DFT results

When CrCu$_7$La$_8$O$_{24}$ in Pm$\bar{3}$m is calculated with r²SCAN+U, the unit cell volume is 457.2 Å³ and the number of atoms in the cell is 40. We ran r²SCAN+rVV10 on Na2PtI6 in P-31m and found that its unit cell volume (9 atoms) is 311.2 Å³ and its volume per atom is 34.58 Å³. When YFe2SiGe in I4mm is calculated with PET-OMat-S (machine-learned potential), the unit cell volume is 154.7 Å³ and the number of formula units Z is 2. We ran r²SCAN+rVV10 on C$_{18}$H$_{20}$N$_2$ in P2$_1$/c and found that its unit cell volume is 684.0 Å³, its number of atoms in the cell is 80 and its volume per atom is 8.550 Å³. We ran PBEsol on Al$_5$Co$_3$Ru$_2$ in P4/mmm and found that its unit cell volume (Z = 1) is 120.9 Å³. We ran r²SCAN+rVV10 on CsTlPuSe3 in P21/m and found that its unit cell volume is 394.6 Å³ and its number of formula units Z is 2. We ran r2SCAN on ordered GaP$_{0.8}$As$_{0.2}$ in I$\bar{4}$m2 and found that its unit cell volume (20 atoms) is 414.4 Å³. When Al$_5$NiRu$_4$ in P4/mmm is calculated with r²SCAN+rVV10, the unit cell volume is 129.1 Å³, the number of formula units Z is 1 and the volume per atom is 12.91 Å³. When Li2FeSiO4 in Pmn21 is calculated with r²SCAN+U, the unit cell volume is 164.2 Å³, the number of atoms in the cell is 16 and the volume per atom is 10.26 Å³. We ran PBEsol on Sn$_2$Cu$_2$Y$_2$Se$_5$S in P1 and found that its unit cell volume is 270.2 Å³ and its number of formula units Z is 1. When TaZrCo$_4$Si$_4$ in Cmmm is calculated with PBEsol, the unit cell volume is 255.0 Å³ and the number of atoms in the cell is 20. When Na$_2$K$_4$Si$_6$O$_{15}$ in C2/c is calculated with r2SCAN, the unit cell volume is 1623 Å³ and the number of atoms in the cell is 108. When FeHf$_4$C$_3$P$_2$ in P2$_1$/m is calculated with r2SCAN, the unit cell volume (20 atoms) is 269.4 Å³. When HgMgTe$_2$ in Pmn2$_1$ is calculated with PBEsol, the unit cell volume is 271.9 Å³ and the number of formula units Z is 2. When IrPb$_6$O in P$\bar{3}$1m is calculated with vdW-DF3-opt2, the unit cell volume is 208.9 Å³ and the number of atoms in the cell is 8. When SrNi2Sb2 in I4/mmm is calculated with r2SCAN, the unit cell volume is 212.7 Å³, the number of atoms in the cell is 10 and the volume per atom is 21.27 Å³. When PbZnTe2 in R-3m is calculated with PBEsol, the unit cell volume (hexagonal axes, 12 atoms) is 331.5 Å³. When Rh$_2$LaGeP in P4/nmm is calculated with r2SCAN, the unit cell volume (Z = 2) is 175.8 Å³. When cubic antiperovskite Sr$_3$NBi is calculated with LDA, the unit cell volume (5 atoms) is 134.1 Å³ and the volume per atom is 26.81 Å³. When NaBH4 in P-43m is calculated with PBE, the unit cell volume is 62.34 Å³, the number of formula units Z is 1 and the volume per atom is 10.39 Å³. When In$_2$CS in P3m1 is calculated with MACE-MPA-0 (machine-learned potential), the unit cell volume is 83.98 Å³, the number of atoms in the cell is 4 and the volume per atom is 20.99 Å³. When ordered Sr$_{0.5}$Ca$_{0.5}$S in R$\bar{3}$m is calculated with HSE06, the unit cell volume (hexagonal axes) is 303.4 Å³ and the number of atoms in the cell is 12. When MoTi$_5$C$_6$ in C2/m is calculated with PBEsol, the unit cell volume (Z = 2) is 237.9 Å³. We ran r2SCAN on In$_4$Mg$_{15}$Ca in P4/mmm and found that its unit cell volume (Z = 1) is 462.0 Å³.